Calculated properties

In2 Sc1 Zn1 (space group P4/mmm), Zn 2p core electrons, reference: zinc, in space group 194; r2SCAN meta-GGA; Fermi-referenced EB 1021.56 eV; chemical shift of the core level -0.24 eV; initial-state contribution to the binding energy shift -0.33 eV; final-state screening contribution to the chemical shift 0.09 eV
O1 Zr3 (space group R32), Zr 3d core electrons, reference: zirconium, in space group 194; r2SCAN meta-GGA; Fermi-referenced EB 179.01 eV; chemical shift of the core level 0.21 eV; initial-state contribution to the binding energy shift 0.13 eV; final-state screening contribution to the chemical shift 0.07 eV
CuAu-type NiPt, Pt 4f core electrons, reference: platinum, in space group 225; r2SCAN meta-GGA; Fermi-referenced EB 71.49 eV; chemical shift of the core level 0.42 eV; initial-state contribution to the binding energy shift 0.10 eV; final-state screening contribution to the chemical shift 0.32 eV